Computed values

Within r²SCAN, tetragonal Hf2Mo (I4/mmm, tetragonal) is found to have a mean interband ε2 from 800 to 2500 nm of 35.
Within r²SCAN, trigonal La2Pd6B (P-3m1, trigonal) is found to have a mean interband ε2 from 800 to 2500 nm of 19.
Within r²SCAN, monoclinic Mo3Al2Ge4 (C2, monoclinic) is found to have a mean interband ε2 from 800 to 2500 nm of 13.
orthorhombic ScPt2Sn (Cmcm, orthorhombic) was studied in r²SCAN, where its mean interband ε2 from 800 to 2500 nm equals 34.
Within r²SCAN, La3Ru2In3 (C2/m) is found to have a mean interband ε2 from 800 to 2500 nm of 38.
orthorhombic NpSiH (Cmcm, orthorhombic) was studied in r²SCAN, where its mean interband ε2 from 800 to 2500 nm equals 28.
Within r²SCAN, orthorhombic Pd2Ga (Pnma, orthorhombic) is found to have a mean interband ε2 from 800 to 2500 nm of 36.
Within r²SCAN, tetragonal Pt4Ag (I4/mmm, tetragonal) is found to have a mean interband ε2 from 800 to 2500 nm of 63.
tetragonal Mn2RhIr (I4/mmm, tetragonal) was studied in r²SCAN, where its mean interband ε2 from 800 to 2500 nm equals 35.
orthorhombic Zr3TaN2 (Cmcm, orthorhombic) was studied in r²SCAN, where its mean interband ε2 from 800 to 2500 nm equals 23.
tetragonal Rh2CrSn (P4/mmm, tetragonal) was studied in r²SCAN, where its mean interband ε2 from 800 to 2500 nm equals 39.
Cu9Au2Zn (P4/mmm) was studied in r²SCAN, where its mean interband ε2 from 800 to 2500 nm equals 17.